DFT results

Crystal; Space group; Case; expt.; Functional; Remark; Result
Li3TaO4 (trilithium tantalate); P2/c; (001)-oriented surface, Li3TaO4 termination above Li3TaO4, from the bulk band edges; -; HSE06 hybrid DFT; -; surface electron affinity 1.6 eV
RbKGa2Cl8; R-3; -; -; r2SCAN + SOC; -; "valence-band spin splitting 0.00 meV; valence-band linear Rashba/Dresselhaus spin-splitting coefficient 0.00 eV Å; SOC-induced conduction-band spin splitting 0.00 meV; spin-splitting coefficient α for conduction electrons 0.00 eV Å"
Ca5Ge2Te2; Cmce; -; -; r2SCAN+rVV10; -; "mean Bader effective charge Q_B of Ca 1.38 e; mean Bader effective charge Q_B of Ge -1.91 e; mean Bader effective charge Q_B of Te -1.54 e"
HfFeIr; Imma; -; -; r2SCAN + SOC; -; "orbital magnetic moment of iron with spins along c 0.098 μB; local orbital moment on Fe for spin quantisation along the a axis 0.127 μB"
ZrAuIn (110) surface; F-43m; 6.8 Å thick; -; r2SCAN meta-GGA; -; surface energy per unit area 1.8 J/m^2
KLaSiS4; P21/m; -; -; r2SCAN+rVV10; -; volume per atom 25 Å^3/atom
BaZrO3 (BZO); I4/mcm; zirconium interstitial (Zr_i); -; r2SCAN with HSE06 band edges; further charges may be stable; emission FWHM at 300 K for hole capture in charge state +3 0.72 eV
Dy5Tl4; P63/mcm; -; -; r2SCAN meta-GGA; 4f levels left out; computed energy band gap 0.0 eV
La3PdGa5O14; P321; -; -; HSE06 hybrid DFT; -; "ion-clamped dielectric constant 3.99; n 2.00; birefringence magnitude 0.059; below-bandgap Fresnel reflectance 0.111; clamped-ion polarisability 36.1 Å³ per formula unit"
CoNi3Ge3Sb9; R-3; -; -; r2SCAN meta-GGA; -; "density 7.26 g cm⁻³; cohesive energy E_c 3.43 eV atom⁻¹; total density of states (TDOS) at E_F 0.009 per eV per atom"
Cu3GeP7; P21/m; -; -; an optimally tuned hybrid with spin-orbit coupling; -; computed energy band gap 0.5 eV
crystalline Ir3Pt on amorphous HfSiO4 with 4.5 O/nm² between them; -; -; -; r2SCAN meta-GGA; "a learned potential made the glass; this method failed its lab check"; effective work function of the metal on the dielectric 6.151 eV
SrYCuTe2S; Cmcm; -; -; r2SCAN + SOC; The undoped crystal's own electrons and holes change the coefficient by 10 μV/K or more up to 10¹⁸ per cm³ at 900 K, and the second set's often at heavier doping and lower temperature too. Those values hang on the gap, and on giving electrons and holes the same relaxation time. r2SCAN usually makes a gap too narrow. HSE06 gives these bands a gap of 1.04 eV; "thermopower S (undoped, a direction, 600 K) -15 μV/K; thermopower S (undoped, a direction, 900 K) -36 μV/K; undoped b-axis Seebeck coefficient at 600 K 44 μV/K; undoped b-axis Seebeck coefficient at 900 K 46 μV/K; intrinsic c-axis thermopower at 600 K -408 μV/K; intrinsic c-axis thermopower at 900 K -351 μV/K"
tetragonal BaWO4(001) on top of orthorhombic Au2O3(110); -; -; -; r2SCAN+rVV10; -; "smallest cross-interface atomic separation 1.97 Å; interface dipole potential -0.82 eV"
Sr2Nb2O7 (strontium pyroniobate); Cmc21; -; band gap 4.0 eV (layered perovskite); BLYP; -; computed lowest direct bandgap 3.05 eV
TaOBrCl2; C2/m; -; -; r2SCAN+rVV10; -; "formation energy relative to the convex hull 0.0 meV/atom; cohesive energy E_c 5.00 eV atom⁻¹; density 4.89 g cm⁻³; ΔE_f with SOC -1.937 eV atom⁻¹"
HgS (mercuric sulfide); P42/mnm; (101)-oriented surface, 14.4 Å thick; -; r2SCAN meta-GGA; -; surface electron affinity 3.8 eV
YRhGa5; P4/mmm; -; -; r2SCAN meta-GGA; -; "reflectivity for light of wavelength 450 nm 56 %; reflectivity for light of wavelength 550 nm 58 %; reflectivity for light of wavelength 633 nm 58 %; reflectivity for light of wavelength 650 nm 57 %"
BaPbSn2O6; R3; -; -; r2SCAN+rVV10; -; bulk modulus K 152 GPa
MgSiP2 (magnesium silicon diphosphide); Pna21; arsenic substitutional on silicon (As_Si); -; r2SCAN with HSE06 band edges; -; "zero-phonon line (ZPL) for hole capture at q = 0 1.49 eV; structural relaxation energy after a defect of charge 0 captures a hole 0.21 eV; mean energy of the phonons coupled to hole capture by a centre of charge 0 42 meV; lower bound on the electron–phonon coupling strength (Huang–Rhys S) for hole capture at defect charge 0 5.0; classical barrier ΔE_b for non-radiative hole capture in the 0 charge state 1.95 eV; emission peak energy for radiative hole capture in charge state 0 1.28 eV"
Ag2InBS4; I-4; temperature: 300; -; HSE06 hybrid DFT; -; c-axis lattice thermal conductivity at 300 K from the Boltzmann transport equation with HSE06 0.69 W/mK
InGaS2; I4/mcm; -; -; r2SCAN meta-GGA; -; bulk modulus K 39 GPa
Na4ZnNp3N8; R-3m; -; -; r2SCAN meta-GGA; -; saturation magnetization 0.053 T
Sc4Si2N; I4/mmm; -; -; r2SCAN meta-GGA; -; "reflectivity for light of wavelength 450 nm 39 %; reflectivity for light of wavelength 550 nm 46 %; reflectivity for light of wavelength 633 nm 49 %; reflectivity for light of wavelength 650 nm 49 %"
Cu2TiTa3O11; Cc; temperature: 300; -; Boltzmann equation in r2SCAN+U; -; "mean phonon Γ/ω (r2SCAN+U, 300 K) 3.2 %; κ_C/(κ_P + κ_C) at T = 300 K (r2SCAN+U phonon BTE) 33.12 %"
MgCdTeSe; P4mm; m/n superlattice, m = 4, n = 4; -; PET-OMAD-S (machine-learned potential); -; volume per atom 24 Å^3/atom
NiIrAs6; C2/m; -; -; r2SCAN meta-GGA; -; "Fermi-level DOS projected onto Ni 3d orbitals (per eV per Ni atom) 0.85; Fermi-level DOS projected onto Ir 5d orbitals (per eV per Ir atom) 0.33; Fermi-level DOS projected onto As 4s orbitals (per eV per As atom) 0.067; Fermi-level DOS projected onto As 4p orbitals (per eV per As atom) 0.23"
Mg3Ir2RhSn3; P-62m; neutral rhodium-on-iridium antisite defect (Rh_Ir), 27 atoms per supercell; -; GGA-PBEsol; -; DOS within ~0.4 eV of E_F 0.441 states/eV per atom
In3Ga5P5As3; Pmm2; -; -; LAK; -; CBM effective mass 0.12 m₀
fcc ruthenium metal; -; substitutional palladium dopant (Pd_Ru), 1 out of 27; -; GGA-PBEsol; -; DOS within ~0.4 eV of E_F 1.017 states/eV per atom
Na2CuP4O12; C2/c; -; -; r2SCAN meta-GGA; -; "formation energy relative to the convex hull 0.0 meV/atom; cohesive energy E_c 5.03 eV atom⁻¹; density 2.91 g cm⁻³"
Ti3Mo2Au; P4/mmm; -; -; r2SCAN meta-GGA; -; "zz component of the Mo electric-field-gradient tensor in its principal axis system 5.17 ×10²¹ V/m²; molybdenum electric field gradient (EFG) asymmetry parameter 0.00; magnitude of the Mo quadrupole coupling constant 2.75 MHz; highest zero-field quadrupole resonance frequency of the Mo nuclei 0.825 MHz"